{"formula": "rock salt MgSe", "xc": "r2SCANh", "conventional cell volume [Å³]": 163.2, "number of atoms in the cell": 8}